Simulation summary

A native strontium interstitial (Sr_i) in Sr3Sc2O6 in #139 (optimal growth conditions for forming the defect) was studied in r²SCAN with HSE06 band edges (remark: further charges may be stable), where its formation energy at the VBM for charge state +2 equals -4.36 eV.
Pd9Pt6Cu17 in #225 was studied in DFT (r2SCAN), where its heat of formation equals -0.14 eV atom⁻¹.